r²SCAN run on ScPtCd2 in Cmcm finished: formation energy from the elements = -0.6 eV per atom
HSE06 run on monoclinic InO8Sb2Y in No. 13 finished: formation energy from the elements = -2.0 eV per atom
PBEsol run on Ho2NiAgSb2 in P-4m2 finished: formation energy from the elements = -0.7 eV per atom
PBE run on tetragonal IrO2 in No. 136 (remark: doubtful) finished: formation energy from the elements = -0.8 eV per atom [experiment: formation enthalpy -242 kJ/mol]
r²SCAN run on cubic perovskite F3MgRb in No. 221 finished: formation energy from the elements = -3.5 eV per atom
r²SCAN run on rhombohedral ordered CoGe0.25Si0.75 in No. 146 finished: formation energy from the elements = -0.3 eV per atom
optB86b-vdW run on orthorhombic BrI in No. 63 finished: formation energy from the elements = -0.1 eV per atom [experiment: BrI (Cmc21): formation enthalpy -10.5 kJ/mol (298 K)]
r²SCAN run on Nb2O5 in P41212 finished: formation energy from the elements = -2.9 eV per atom [experiment: Nb2O5 (phase not stated): formation enthalpy -463.2 kcal/mol (298 K)]
r²SCAN run on LiN3 in C2/m finished: formation energy from the elements = -0.2 eV per atom [experiment: formation enthalpy 10.8 kJ/mol (298 K)]
r2SCAN+U run on monoclinic Bi5Na3Ni2O18Sr2 in No. 8 finished: formation energy from the elements = -1.5 eV per atom
PET-OMAD-S (machine-learned potential) run on monoclinic CHf2NTi2 in No. 3, 2/2 superlattice finished: formation energy from the elements = -1.0 eV per atom
r2SCAN+rVV10 run on orthorhombic Br2Co2KSe2 in No. 71 finished: formation energy from the elements = -0.7 eV per atom
r²SCAN run on tetragonal Ge4NaRu in No. 140 finished: formation energy from the elements = -0.1 eV per atom
PBE+D3 run on trigonal Hg2PbS2Te2Zn in No. 156, 3/3 superlattice (remark: doubtful: it includes the strain energy of another functional's geometry) finished: formation energy from the elements = -0.3 eV per atom
r²SCAN run on tetragonal Au2MgO4 in No. 141 finished: formation energy from the elements = -0.9 eV per atom
LDA run on AgInTe2 chalcopyrite finished: formation energy from the elements = -0.2 eV per atom [experiment: formation enthalpy -123 kJ/mol, or -0.3187 eV/atom]
PBE run on orthorhombic Al2EuO6Y in No. 26 finished: formation energy from the elements = -3.1 eV per atom
r2SCAN+D3 run on orthorhombic Br3Sb in No. 62 finished: formation energy from the elements = -0.7 eV per atom [experiment: Br3Sb (orthorhombic): formation enthalpy -259.4 kJ/mol (298 K)]
r²SCAN run on monoclinic CClLa in No. 12 finished: formation energy from the elements = -1.5 eV per atom
r²SCAN run on triclinic As7NaRb2 in No. 1 finished: formation energy from the elements = -0.4 eV per atom
r²SCAN run on tetragonal AsSnTh in No. 129 finished: formation energy from the elements = -1.0 eV per atom
PBEsol run on trigonal AlCuTi2 in No. 156 finished: formation energy from the elements = -0.1 eV per atom
r²SCAN run on tetragonal CdCu3K2Se4 in No. 132 finished: formation energy from the elements = -0.7 eV per atom
r2SCAN+rVV10 run on orthorhombic KTe2Tl in No. 23 finished: formation energy from the elements = -0.6 eV per atom
r2SCAN+rVV10 run on monoclinic Hf3K2S3Se3 in No. 8 finished: formation energy from the elements = -1.7 eV per atom
PBEsol run on Cd6Mg2S3Se5 in R3m finished: formation energy from the elements = -0.7 eV per atom
MACE-MPA-0 (machine-learned potential) run on tetragonal ordered Mg0.25Zn0.75O in No. 121 finished: formation energy from the elements = -1.9 eV per atom
PBE run on orthorhombic S2TeTl2 in No. 58 finished: formation energy from the elements = -0.2 eV per atom
r²SCAN run on monoclinic Bi2Pd3Se2 in No. 12 finished: formation energy from the elements = -0.4 eV per atom
r2SCAN+U run on rhombohedral AlCrLa2O6 in No. 148 finished: formation energy from the elements = -3.4 eV per atom
r2SCAN+U run on monoclinic F3Mn2NbO3 in No. 4 finished: formation energy from the elements = -2.9 eV per atom
r2SCAN+rVV10 run on hexagonal As4FKO6 in No. 183 finished: formation energy from the elements = -1.5 eV per atom